{"compound": "FeCoNi3", "space_group": "I4mm", "method": "PET-OMat-S (machine-learned potential)", "cell volume [Å³]": 109.7, "number of atoms in the cell": 10}